DFT results

When Cu3TiTe4 in P-43m, no. 215 (anion: Te) is calculated with r²SCAN+rVV10, the hydrolysis reaction energy ΔE for H2Te generation is -0.35 eV per H₂O.